Simulation summary

orthorhombic TiMnBiO5 [Pbam], temperature: 300 by r2SCAN+U -> r2SCAN+U BTE 4ph share of heat-carrying phonon scattering at room temperature 14.1 %, r2SCAN+U BTE phonon MFP at 50% thermal conductivity accumulation at room temperature 12.4 nm
monoclinic Ta7Cu3O19 [P21/m], temperature: 300 by r2SCAN+U -> r2SCAN+U BTE 4ph share of heat-carrying phonon scattering at room temperature 17.5 %, r2SCAN+U BTE phonon MFP at 50% thermal conductivity accumulation at room temperature 2.9 nm